Computed values

| crystal | space group | theory | remark | result |
|---|---|---|---|---|
| Ba2Cu3Se2O2 | I4/mmm | r2SCAN | - | volume of the unit cell (18 atoms) 332.9 Å³ |
| PbCdSe2 | P3m1 | PET-OMAD-S (machine-learned potential) | - | volume of the unit cell 131.4 Å³; number of formula units Z 1; volume per atom 32.85 Å³ |
| MgMnO2 | P3m1 | r2SCAN | not the ground state | volume of the unit cell (4 atoms) 50.54 Å³; volume per atom 12.64 Å³ |
| Hf8C5 | R-3m | SevenNet-l3i5 (machine-learned potential) | - | volume of the unit cell (hexagonal axes) 605.4 Å³; number of atoms in the cell 39; volume per atom 15.52 Å³ |
| Mg4Zn2S4TeSe | Cm | r2SCAN | - | volume of the unit cell 568.9 Å³; number of formula units Z 2 |
| CoNi3Ag4Cu8 | P3m1 | PBEsol | - | volume of the unit cell (16 atoms) 201.1 Å³ |
| CdScPdNi | P4/nmm | r2SCAN | - | volume of the unit cell 130.9 Å³; number of formula units Z 2 |
| Sc3TiN4 | Pm-3m | PBEsol | - | volume of the unit cell 85.02 Å³; number of formula units Z 1; volume per atom 10.63 Å³ |
| Ca2TiTaN4 | R-3m | r2SCAN | - | volume of the unit cell (hexagonal axes, Z = 3) 282.7 Å³ |
| PaSn4 | P4/mmm | PBEsol | - | volume of the unit cell 251.1 Å³; number of atoms in the cell 10; volume per atom 25.11 Å³ |
| SnSi7 | Pmm2 | r2SCAN | - | volume of the unit cell 173.3 Å³; number of formula units Z 1 |
| Ag2SnTeSe2 | Cmc21 | r2SCAN+rVV10 | - | volume of the unit cell (Z = 4) 701.5 Å³ |